Computed values

compound	symmetry	theory	ħω_p (r2SCAN, incl. any SOC correction) [eV]
Pd3Pb2P	Cmc21	the bands' velocities (r2SCAN, with PBEsol's spin-orbit correction)	3.28